First-principles data

With DD-RSH-CAM, we obtain for Sb on Te's site in NiAs-type MgTe [P63/mmc] (remark: further charges may be stable) a transition level above valence band (+3/+1) of 0.12 eV, a transition level below conduction band (+3/+1) of 1.55 eV, a transition level above valence band (+1/0) of 0.27 eV, a transition level below conduction band (+1/0) of 1.40 eV, a transition level above valence band (0/-1) of 0.42 eV and a transition level below conduction band (0/-1) of 1.25 eV.

Calculations on a substitutional S impurity at the P site (S_P) in orthorhombic BaAu2P4 [Fddd] with HSE yield a transition level above valence band (+1/0) of 0.67 eV and a transition level below conduction band (+1/0) of 0.01 eV.

Calculations on a substitutional Nb impurity at the Si site (Nb_Si) in monoclinic ZnSiAsP [Cc] with DD-RSH-CAM yield a transition level above valence band (+1/0) of 0.48 eV, a transition level below conduction band (+1/0) of 1.36 eV, a transition level above valence band (0/-1) of 1.30 eV and a transition level below conduction band (0/-1) of 0.54 eV.

Calculations on a defect pair of a substitutional N impurity at the O site and a substitutional N impurity at the O site (N_O–N_O) in alpha-quartz germanium(IV) oxide [P3_121] with r²SCAN (remark: the host may rearrange around N_O–N_O(+2)) yield a transition level above valence band (+2/+1) of 0.86 eV.

With HSE, we obtain for As on Se's site in InGeSe [R-3m] a transition level above valence band (0/-1) of 0.02 eV and a transition level below conduction band (0/-1) of 0.72 eV.